Simulation summary

With Stillinger-Weber (force field), we obtain for Zn7S4Se3 (R3m) a conventional cell volume (hexagonal axes) of 887.5 Å³ and a number of formula units Z of 3.
With r2SCAN+rVV10, we obtain for AgBi2O6Sb (R3, No. 146) a conventional cell volume (hexagonal axes) of 429.9 Å³ and a number of formula units Z of 3.
With r²SCAN, we obtain for RhAu4 intermetallic (Immm, No. 71) a conventional cell volume of 167.2 Å³ and a number of atoms in the cell of 10.
With r2SCAN+U, we obtain for potassium titanium oxide (K2Ti2O5) (Fddd, No. 70) a conventional cell volume of 1179 Å³ and a number of atoms in the cell of 72.
With PBE, we obtain for Co13Ga6Al7 (R-3) a conventional cell volume (hexagonal axes, 78 atoms) of 952.4 Å³.
Calculations on yttrium scandium aluminum oxide (YScAl2O6) (P2_1/c, No. 14) with MACE-MPA-0 (machine-learned potential) yield a conventional cell volume (Z = 2) of 235.3 Å³.
Calculations on rubidium fluoride (RbF2) (I4/mmm, No. 139) with r²SCAN yield a conventional cell volume (Z = 4) of 237.0 Å³.
With PET-OMat-S (machine-learned potential), we obtain for zirconium titanium nitride (Zr3Ti3N) (P1, No. 1) a conventional cell volume of 126.0 Å³ and a number of atoms in the cell of 7.
With PBE, we obtain for barium bismuth niobium oxide (Ba2BiNbO6) (P4/mmm, No. 123) a conventional cell volume of 161.7 Å³ and a number of formula units Z of 1.
With HSE06, we obtain for SSeSn (F-43m, No. 216) a conventional cell volume of 1219 Å³ and a number of formula units Z of 16.
With r²SCAN, we obtain for rubidium tin oxide (Rb2Sn2O3) (P4_2/nnm, No. 134) a conventional cell volume of 649.6 Å³, a number of formula units Z of 4 and a volume per atom of 23.20 Å³.
Calculations on TaNb3V4Al4 intermetallic (Pmm2, No. 25) with PET-MAD-S 1.6 (machine-learned potential) yield a conventional cell volume of 187.7 Å³ and a number of formula units Z of 1.